Simulation summary

Calculations on Li2BN2 [I4/mmm] with DFT-PBE yield a cell volume V of 125.3 Å³, a number of formula units Z of 2 and a volume per atom of 12.53 Å³.
With DFT (r2SCAN), we obtain for monoclinic IrCu3 [C2/m] a cell volume V (Z = 2) of 99.03 Å³ and a volume per atom of 12.38 Å³.
With PET-MAD-S 1.6 (machine-learned potential), we obtain for tetragonal Ag2PbSiO4 [I-4] a cell volume V (Z = 2) of 230.8 Å³.
Calculations on tetragonal Y5SbBi4 [I4/m] with DFT-PBEsol yield a cell volume V of 599.5 Å³, a number of atoms in the cell of 20 and a volume per atom of 29.98 Å³.